compound & symmetry & system & expt. & method & remark & result \\
\hline
Sr2MgRh4P3 & P-4m2 & - & - & r2SCAN meta-GGA & - & bare conduction-electron plasma energy Ep 3.39 eV; lowest principal unscreened plasma frequency 3.28 eV; first (lowest) plasmon energy 16.62 eV; solar absorptance of an opaque sample 45 %; luminous transmittance of a 10 nm thick film 29 %; width of the hyperbolic frequency range 0.00 eV \\
In2BP3O12 & P63/m & - & - & HSE06+D3 & - & calculated minimum direct band gap 6.21 eV \\
HfRb2Br4Cl2 & C2/m, no. 12 & - & - & r2SCAN+rVV10 shifted to the HSE06 gap & - & refractive index at 589 nm nearly parallel to a* 1.85; n(589 nm) at 5° from c 1.90; real part of the refractive index for E ∥ b at 589 nm 1.90 \\
Ni4Co3Mo & I4/mmm, no. 139 & - & - & PET-OMat-S (machine-learned potential) & - & heat of formation 0.00 eV/atom \\
Ca2IrCu2 & C2/c & - & - & r2SCAN meta-GGA & - & V/N 19.3 Å^3/atom \\
Co2FeAl & Fm-3m & - & saturation moment per atom 1.24 μB (Heusler) & AM05 & - & magnetic moment 1.23 μB/atom \\
Zn6PdRhBa2 & Fm-3m, no. 225 & - & - & r2SCAN meta-GGA & - & reflectance at a wavelength of 450 nm 52 %; reflectance at a wavelength of 550 nm 38 %; reflectance at a wavelength of 633 nm 35 %; reflectance at a wavelength of 650 nm 35 % \\
Al3Au8Sr3 & C2/m, no. 12 & - & - & r2SCAN meta-GGA & - & reflectance at a wavelength of 450 nm 58 %; reflectance at a wavelength of 550 nm 60 %; reflectance at a wavelength of 633 nm 65 %; reflectance at a wavelength of 650 nm 66 % \\
Al4N2PAs & R3m, no. 160 & - & - & HISS & - & V/N 15.3 Å^3/atom \\
Al2AgCo6 & Fmmm, no. 69 & - & - & DFT (PBEsol) & - & density 8.155 g/cm³; average nearest-neighbor distance 2.408 Å; lattice parameter along the a axis 3.704 Å; lattice parameter b 10.15 Å; lattice parameter c 11.16 Å; average distance from the Co site to its first coordination shell 2.569 Å \\
PdNiMgO4 & Imma, no. 74 & at 600 K & - & r2SCAN+U & - & a-axis phonon thermal conductivity κph 13 W m⁻¹ K⁻¹; lattice thermal conductivity along the b axis 19 W m⁻¹ K⁻¹; c-axis lattice thermal conductivity 13 W m⁻¹ K⁻¹ \\
C14H17N3O2 & P-1, no. 2 & - & - & HSE06 hybrid DFT & - & calculated band-gap energy 3.58 eV \\
VNb2SiGe5 & C2, no. 5 & - & - & PET-MAD-S 1.6 (machine-learned potential) & - & K0 141 GPa \\
Co2Ti3NbP6O24 & R3, no. 146 & - & - & r2SCAN+U shifted to the HSE06 gap & - & real part of the refractive index at 589 nm with the electric field perpendicular to c 1.84; index of refraction for c-polarized light (589 nm) 1.15 \\
Co2YBP & I4mm, no. 107 & - & - & r2SCAN meta-GGA & - & spectral position of the reflectivity minimum 430 nm; dip reflectance 34 % \\
monoclinic AlNbO4 & C2/m & interstitial O & - & r2SCAN with HSE06 band edges & - & E(+1/0) - E_VBM 1.13 eV; donor ionization energy (+1/0) 3.54 eV; acceptor ionization energy (0/-1) 2.37 eV; E_CBM - E(0/-1) 2.30 eV; E(-1/-2) - E_VBM 2.50 eV; E_CBM - E(-1/-2) 2.18 eV \\
MoNaRb2OF5 & Fmm2, no. 42 & - & - & r2SCAN+U & - & me* 12.00 m0 \\
Ag2AsS2 & C2/m & - & Ag2AsS2 (dervillite, P2/c): density 5.62 g/cm³ (X-ray) & r2SCAN meta-GGA & - & modulus of rigidity (G) 9.7 GPa; E 27.2 GPa; Poisson's ratio 0.40; density 5.15 g/cm³; bulk modulus B 43.9 GPa; universal anisotropy index A^U 1.5 \\
BaYbSi4N7 & P63mc & at 600 K & - & r2SCAN meta-GGA & - & frequency below which phonons contribute 50% of κL in 100 nm grains 81 cm⁻¹; frequency below which phonons contribute 90% of κL in 100 nm grains 458 cm⁻¹ \\
RbZn2BO3Cl2 & R32, no. 155 & - & - & r2SCAN meta-GGA & - & maximum thickness-shear electromechanical coupling coefficient k² 1.4 %; largest effective transverse piezoelectric coefficient of a clamped film 0.18 C/m2; maximum thin-film energy harvesting figure of merit 0.77 GPa \\
NaCs2BP2 & C2/m, no. 12 & - & - & r2SCAN meta-GGA & - & r2SCAN band gap before spin-orbit correction 2.06 eV \\
TaCoCu4 & F-43m & - & - & MACE-MPA-0 (machine-learned potential) & - & V/N 12.3 Å^3/atom \\
CuZrAs2 & P4/nmm, no. 129 & - & - & r2SCAN meta-GGA & - & shortest Cu–As bond length 2.51 Å; first-neighbor distance r(As–As) 2.67 Å; shortest Zr–As bond length 2.83 Å \\
Ge4Te3Se & R3m & - & - & r2SCAN+rVV10 & - & K0 38 GPa \\
antifluorite Li2O(111) deposited on hexagonal SrCuAs(0001) & - & - & - & r2SCAN+rVV10 & - & work of separation (WoS) 1.01 J m⁻²; minimum distance across the interface d_min 2.39 Å; interface dipole potential -1.08 eV \\
I4/mmm In(001) on Pca21 HfO2(100) & - & - & - & r2SCAN+rVV10 & this method failed a lab check: work of separation & work of separation (WoS) 0.48 J m⁻² \\
Al5WNbTi & P4/mmm, no. 123 & Fe on the W site (Fe_{W}), 1 in 4 & - & HSE06 hybrid DFT & - & substitution energy E_sub -1.23 eV \\
Zr5TiC3 & R3, no. 146 & - & - & DFT (PBEsol) & - & V/N 16.3 Å^3/atom \\
PdLi3(110) surface & Fm-3m, no. 225 & top layer PdLi3, then PdLi3 & - & r2SCAN meta-GGA & - & vertical relaxation of surface palladium (negative towards the centre of the slab) -0.29 Å \\
Al7Au2La3 & R-3m, no. 166 & - & - & r2SCAN meta-GGA & - & La 5d orbital occupancy per atom 2.3; occupied La 5d band center relative to the Fermi level -2.12 eV; La 4f orbital occupancy per atom 0.2; occupied La 4f band center relative to the Fermi level -1.50 eV; Au 5d orbital occupancy per atom 9.6; occupied Au 5d band center relative to the Fermi level -5.56 eV \\
MnRb3Br5 & I4/mcm, no. 140 & - & - & r2SCAN+U+rVV10 & - & in-plane (ab) electron effective mass 0.95 m0; electron effective mass along the c axis 0.90 m0 \\
MgB3O3(OH)5·5H2O & P-1, no. 2 & - & density 1.8 g/cm³ (kurnakovite) & r2SCAN+rVV10 & - & modulus of rigidity (G) 20.7 GPa; E 53.7 GPa; Poisson's ratio 0.30; density 1.94 g/cm³; bulk modulus B 43.3 GPa; universal anisotropy index A^U 1.2 \\